{"formula": "CrNbF6", "sg": "I4/mmm", "xc": "GGA-PBE", "volume of the conventional unit cell (Z = 2) [Å³]": 283.0}
{"formula": "Gd₅Sc₃O₁₂", "sg": "R3̄, No. 148", "xc": "r²SCAN", "volume of the conventional unit cell (hexagonal axes) [Å³]": 1708, "number of formula units Z": 6, "volume per atom [Å³]": 14.23}